Calculations on O on the P site in BeCdGe2P4 (#82) with r²SCAN with HSE06 band edges yield an emission linewidth at 300 K for electron capture by the 0 charge state of 0.40 eV.
With r²SCAN with HSE06 band edges, we obtain for Nb on Zr's site in SrZrF6 (Cmme) an emission linewidth at 300 K for hole capture by the 0 charge state of 0.77 eV.
Calculations on N on the O site in monoclinic lanthanum orthotantalate (4e Wyckoff site, (x, y, z) = (0.33, 0.67, 0.95)) with r²SCAN with HSE06 band edges yield an emission linewidth at 300 K for electron capture by the 0 charge state of 0.65 eV.
With r²SCAN with HSE06 band edges, we obtain for interstitial O in Ba3Al(BO3)3 (R-3) an emission linewidth at 300 K for electron capture by the -1 charge state of 0.90 eV.